First-principles data

LiCa3SbO6 in R-3c
functional: r²SCAN
constant-volume heat capacity (Cv, 50 K): 32 J/(mol K)
constant-volume heat capacity (Cv, 100 K): 97 J/(mol K)
constant-volume heat capacity (Cv, 200 K): 179 J/(mol K)
constant-volume heat capacity (Cv, 298 K): 219 J/(mol K)
constant-volume heat capacity (Cv, 600 K): 257 J/(mol K)
constant-volume heat capacity (Cv, 1000 K): 268 J/(mol K)

O₆Sb₂U in #12
functional: r²SCAN+rVV10
constant-volume heat capacity (Cv, 50 K): 39.6 J/(mol K)
constant-volume heat capacity (Cv, 100 K): 89.1 J/(mol K)
constant-volume heat capacity (Cv, 200 K): 147.6 J/(mol K)
constant-volume heat capacity (Cv, 298 K): 177.3 J/(mol K)
constant-volume heat capacity (Cv, 600 K): 209.7 J/(mol K)
constant-volume heat capacity (Cv, 1000 K): 218.7 J/(mol K)

Na2TeBr6 in R-3
functional: r²SCAN+rVV10
constant-volume heat capacity (Cv, 50 K): 112.5 J/(mol K)
constant-volume heat capacity (Cv, 100 K): 178.2 J/(mol K)
constant-volume heat capacity (Cv, 200 K): 210.6 J/(mol K)
constant-volume heat capacity (Cv, 298 K): 217.8 J/(mol K)
constant-volume heat capacity (Cv, 600 K): 223.2 J/(mol K)
constant-volume heat capacity (Cv, 1000 K): 224.1 J/(mol K)

Li2SnTeO6 in Pnn2
functional: r²SCAN
constant-volume heat capacity (Cv, 50 K): 20 J/(mol K)
constant-volume heat capacity (Cv, 100 K): 64 J/(mol K)
constant-volume heat capacity (Cv, 200 K): 139 J/(mol K)
constant-volume heat capacity (Cv, 298 K): 182 J/(mol K)
constant-volume heat capacity (Cv, 600 K): 228 J/(mol K)
constant-volume heat capacity (Cv, 1000 K): 241 J/(mol K)

IrSSn in #14
functional: r²SCAN
constant-volume heat capacity (Cv, 50 K): 18.3 J/(mol K)
constant-volume heat capacity (Cv, 100 K): 42.3 J/(mol K)
constant-volume heat capacity (Cv, 200 K): 63.0 J/(mol K)
constant-volume heat capacity (Cv, 298 K): 69.0 J/(mol K)
constant-volume heat capacity (Cv, 600 K): 73.2 J/(mol K)
constant-volume heat capacity (Cv, 1000 K): 74.4 J/(mol K)

Cu₃In₃O₈ in #14
functional: r²SCAN
constant-volume heat capacity (Cv, 50 K): 42 J/(mol K)
constant-volume heat capacity (Cv, 100 K): 113 J/(mol K)
constant-volume heat capacity (Cv, 200 K): 218 J/(mol K)
constant-volume heat capacity (Cv, 298 K): 274 J/(mol K)
constant-volume heat capacity (Cv, 600 K): 326 J/(mol K)
constant-volume heat capacity (Cv, 1000 K): 340 J/(mol K)

C7H6CuN4 in Cmcm
functional: r²SCAN+rVV10
constant-volume heat capacity (Cv, 50 K): 29 J/(mol K)
constant-volume heat capacity (Cv, 100 K): 67 J/(mol K)
constant-volume heat capacity (Cv, 200 K): 121 J/(mol K)
constant-volume heat capacity (Cv, 298 K): 169 J/(mol K)
constant-volume heat capacity (Cv, 600 K): 286 J/(mol K)
constant-volume heat capacity (Cv, 1000 K): 358 J/(mol K)

AlMgY in #189
functional: r²SCAN
constant-volume heat capacity (Cv, 50 K): 16.2 J/(mol K)
constant-volume heat capacity (Cv, 100 K): 42.3 J/(mol K)
constant-volume heat capacity (Cv, 200 K): 63.3 J/(mol K)
constant-volume heat capacity (Cv, 298 K): 69.3 J/(mol K)
constant-volume heat capacity (Cv, 600 K): 73.5 J/(mol K)
constant-volume heat capacity (Cv, 1000 K): 74.4 J/(mol K)

SrBiO2Cl in Cmcm
functional: r²SCAN
constant-volume heat capacity (Cv, 50 K): 36.5 J/(mol K)
constant-volume heat capacity (Cv, 100 K): 66.5 J/(mol K)
constant-volume heat capacity (Cv, 200 K): 96.0 J/(mol K)
constant-volume heat capacity (Cv, 298 K): 109.0 J/(mol K)
constant-volume heat capacity (Cv, 600 K): 120.0 J/(mol K)
constant-volume heat capacity (Cv, 1000 K): 123.0 J/(mol K)

LaPd₂Si₂ in #139
functional: r²SCAN
constant-volume heat capacity (Cv, 50 K): 39.5 J/(mol K)
constant-volume heat capacity (Cv, 100 K): 77.5 J/(mol K)
constant-volume heat capacity (Cv, 200 K): 107.5 J/(mol K)
constant-volume heat capacity (Cv, 298 K): 116.0 J/(mol K)
constant-volume heat capacity (Cv, 600 K): 122.5 J/(mol K)
constant-volume heat capacity (Cv, 1000 K): 124.0 J/(mol K)

CaF₄La₂S₂ in #139
functional: r²SCAN
constant-volume heat capacity (Cv, 50 K): 38.7 J/(mol K)
constant-volume heat capacity (Cv, 100 K): 112.5 J/(mol K)
constant-volume heat capacity (Cv, 200 K): 182.7 J/(mol K)
constant-volume heat capacity (Cv, 298 K): 203.4 J/(mol K)
constant-volume heat capacity (Cv, 600 K): 218.7 J/(mol K)
constant-volume heat capacity (Cv, 1000 K): 222.3 J/(mol K)

BaMo3Se3 in P63/m
functional: r²SCAN
constant-volume heat capacity (Cv, 50 K): 53.2 J/(mol K)
constant-volume heat capacity (Cv, 100 K): 113.4 J/(mol K)
constant-volume heat capacity (Cv, 200 K): 154.0 J/(mol K)
constant-volume heat capacity (Cv, 298 K): 164.5 J/(mol K)
constant-volume heat capacity (Cv, 600 K): 172.2 J/(mol K)
constant-volume heat capacity (Cv, 1000 K): 173.6 J/(mol K)

CrHfNbO₆ in #102
functional: r²SCAN+U
constant-volume heat capacity (Cv, 50 K): 19.8 J/(mol K)
constant-volume heat capacity (Cv, 100 K): 60.3 J/(mol K)
constant-volume heat capacity (Cv, 200 K): 129.6 J/(mol K)
constant-volume heat capacity (Cv, 298 K): 167.4 J/(mol K)
constant-volume heat capacity (Cv, 600 K): 207.0 J/(mol K)
constant-volume heat capacity (Cv, 1000 K): 217.8 J/(mol K)

HoLiO₂ in #14
functional: r²SCAN
constant-volume heat capacity (Cv, 50 K): 11.6 J/(mol K)
constant-volume heat capacity (Cv, 100 K): 31.6 J/(mol K)
constant-volume heat capacity (Cv, 200 K): 62.8 J/(mol K)
constant-volume heat capacity (Cv, 298 K): 78.4 J/(mol K)
constant-volume heat capacity (Cv, 600 K): 93.6 J/(mol K)
constant-volume heat capacity (Cv, 1000 K): 97.6 J/(mol K)

TbOCl in P4/nmm
functional: r²SCAN
constant-volume heat capacity (Cv, 50 K): 16.5 J/(mol K)
constant-volume heat capacity (Cv, 100 K): 36.6 J/(mol K)
constant-volume heat capacity (Cv, 200 K): 56.1 J/(mol K)
constant-volume heat capacity (Cv, 298 K): 64.5 J/(mol K)
constant-volume heat capacity (Cv, 600 K): 71.7 J/(mol K)
constant-volume heat capacity (Cv, 1000 K): 73.8 J/(mol K)

delta-Al₃Ni₂
functional: r²SCAN
constant-volume heat capacity (Cv, 50 K): 11.0 J/(mol K)
constant-volume heat capacity (Cv, 100 K): 49.0 J/(mol K)
constant-volume heat capacity (Cv, 200 K): 93.5 J/(mol K)
constant-volume heat capacity (Cv, 298 K): 109.0 J/(mol K)
constant-volume heat capacity (Cv, 600 K): 120.5 J/(mol K)
constant-volume heat capacity (Cv, 1000 K): 123.0 J/(mol K)

Cs2B12H12 in Fm-3
functional: r²SCAN
constant-volume heat capacity (Cv, 50 K): 68 J/(mol K)
constant-volume heat capacity (Cv, 100 K): 91 J/(mol K)
constant-volume heat capacity (Cv, 200 K): 153 J/(mol K)
constant-volume heat capacity (Cv, 298 K): 247 J/(mol K)
constant-volume heat capacity (Cv, 600 K): 437 J/(mol K)
constant-volume heat capacity (Cv, 1000 K): 536 J/(mol K)

Ba₂MoNdO₆ in #2
functional: r²SCAN+U
constant-volume heat capacity (Cv, 50 K): 57 J/(mol K)
constant-volume heat capacity (Cv, 100 K): 118 J/(mol K)
constant-volume heat capacity (Cv, 200 K): 182 J/(mol K)
constant-volume heat capacity (Cv, 298 K): 210 J/(mol K)
constant-volume heat capacity (Cv, 600 K): 238 J/(mol K)
constant-volume heat capacity (Cv, 1000 K): 245 J/(mol K)

AsPt₅Zn in #123
functional: r²SCAN
constant-volume heat capacity (Cv, 50 K): 75.6 J/(mol K)
constant-volume heat capacity (Cv, 100 K): 132.3 J/(mol K)
constant-volume heat capacity (Cv, 200 K): 161.7 J/(mol K)
constant-volume heat capacity (Cv, 298 K): 168.7 J/(mol K)
constant-volume heat capacity (Cv, 600 K): 172.9 J/(mol K)
constant-volume heat capacity (Cv, 1000 K): 174.3 J/(mol K)

apatite-type Ba₁₀O₂₄P₆S
functional: r²SCAN
constant-volume heat capacity (Cv, 50 K): 226 J/(mol K)
constant-volume heat capacity (Cv, 100 K): 430 J/(mol K)
constant-volume heat capacity (Cv, 200 K): 627 J/(mol K)
constant-volume heat capacity (Cv, 298 K): 746 J/(mol K)
constant-volume heat capacity (Cv, 600 K): 914 J/(mol K)
constant-volume heat capacity (Cv, 1000 K): 980 J/(mol K)

BCa₃N₃ in #176
functional: r²SCAN
constant-volume heat capacity (Cv, 50 K): 12.6 J/(mol K)
constant-volume heat capacity (Cv, 100 K): 47.6 J/(mol K)
constant-volume heat capacity (Cv, 200 K): 98.7 J/(mol K)
constant-volume heat capacity (Cv, 298 K): 126.0 J/(mol K)
constant-volume heat capacity (Cv, 600 K): 158.2 J/(mol K)
constant-volume heat capacity (Cv, 1000 K): 168.0 J/(mol K)

BFMg₂O₃ in #62
functional: r²SCAN
constant-volume heat capacity (Cv, 50 K): 7.0 J/(mol K)
constant-volume heat capacity (Cv, 100 K): 35.7 J/(mol K)
constant-volume heat capacity (Cv, 200 K): 87.5 J/(mol K)
constant-volume heat capacity (Cv, 298 K): 116.2 J/(mol K)
constant-volume heat capacity (Cv, 600 K): 151.9 J/(mol K)
constant-volume heat capacity (Cv, 1000 K): 165.2 J/(mol K)

GdO₈RbW₂ in #15
functional: r²SCAN
constant-volume heat capacity (Cv, 50 K): 49 J/(mol K)
constant-volume heat capacity (Cv, 100 K): 110 J/(mol K)
constant-volume heat capacity (Cv, 200 K): 186 J/(mol K)
constant-volume heat capacity (Cv, 298 K): 227 J/(mol K)
constant-volume heat capacity (Cv, 600 K): 275 J/(mol K)
constant-volume heat capacity (Cv, 1000 K): 289 J/(mol K)

C₈H₁₆Ba₂O₁₄ in #2
functional: r²SCAN+rVV10
constant-volume heat capacity (Cv, 50 K): 104 J/(mol K)
constant-volume heat capacity (Cv, 100 K): 224 J/(mol K)
constant-volume heat capacity (Cv, 200 K): 368 J/(mol K)
constant-volume heat capacity (Cv, 298 K): 472 J/(mol K)
constant-volume heat capacity (Cv, 600 K): 676 J/(mol K)
constant-volume heat capacity (Cv, 1000 K): 804 J/(mol K)